Computed values

La-Cu-Al compound La8Cu2Al (C2/m) / DFT (r2SCAN) / ε_1 at 633 nm: -12 / imaginary part of the dielectric constant at a wavelength of 633 nm: 24